{"formula": "B2 IrY", "xc": "PBE+D3", "magnetic moment [μ_B/atom]": 0.0}
{"formula": "Ga2WZr6", "sg": "P-62m, no. 189", "xc": "DFT-r2SCAN", "electronic density of states N(E_F) with SO coupling [per eV per atom]": 0.64}